First-principles data

compound, space group, theory, result
Ti4FeCo3, "P4/mmm, No. 123", DFT (r2SCAN), bulk modulus 154 GPa
HfNbMoAl, "F-43m, No. 216", DFT (r2SCAN), C11 215 GPa; C12 145 GPa; C44 68.6 GPa